{"formula": "Ga7BN8", "sg": "Cm, no. 8", "case": "N-on-B antisite defect, Δμ at the growth limit of lowest defect ΔHf", "xc": "r2SCAN with HSE06 band edges", "formation energy with Fermi level at valence band top (charge +2) [eV]": 4.35, "formation energy with Fermi level at valence band top (charge +1) [eV]": 5.16, "formation energy with Fermi level at valence band top (charge 0) [eV]": 6.21, "formation energy with Fermi level at valence band top (charge -1) [eV]": 8.30, "formation energy with Fermi level at valence band top (charge -2) [eV]": 11.36}
{"formula": "Ga2CrTe4", "sg": "P-3m1", "xc": "r2SCAN+rVV10", "interband ε2 (3 eV)": 10, "interband ε2 (5 eV)": 11}
{"formula": "Fe3GaAl2", "sg": "P4/mmm, no. 123", "case": "(102) facet", "xc": "DFT-r2SCAN", "surface energy [J/m²]": 1.63}
{"formula": "rutile MgF2", "sg": "P42/mnm, no. 136", "case": "absolute temperature 600 K", "xc": "DFT-r2SCAN", "lattice thermal conductivity [W/(m K)]": 10, "isotopically pure lattice thermal conductivity [W/(m K)]": 10, "lattice thermal conductivity in 100 nm grains [W/(m K)]": 8.9, "lattice thermal diffusivity [mm²/s]": 2.8, "isochoric heat capacity [MJ/(m³ K)]": 3.60, "heat capacity weighted anharmonic linewidth percent of frequency": 3.0}
{"formula": "Pb3Zr2TiO9", "sg": "Cm", "case": "electrons", "xc": "r2SCAN + spin-orbit coupling", "Seebeck coefficient at 900 K (doping 1e+18 per cm³) [μV/K]": -725, "Seebeck coefficient at 900 K (doping 1e+19 per cm³) [μV/K]": -527, "Seebeck coefficient at 900 K (doping 1e+20 per cm³) [μV/K]": -335, "Seebeck coefficient at 900 K (doping 1e+21 per cm³) [μV/K]": -159}
{"formula": "Al2GeO5", "sg": "Pnnm", "case": "electrons", "xc": "r2SCAN + spin-orbit coupling", "highest power factor over relaxation time (900 K) [×10¹⁰ W/(m K² s)]": 13}
{"formula": "Ag3CuS2", "sg": "P1, no. 1", "xc": "DFT-r2SCAN", "elastic constant (C45) [GPa]": -8.8, "elastic constant (C46) [GPa]": 2.0, "elastic constant (C56) [GPa]": -1.9}
{"formula": "Ba2SrB2O6", "sg": "C2/m, no. 12", "xc": "r2SCANh", "computed smallest direct gap [eV]": 5.076}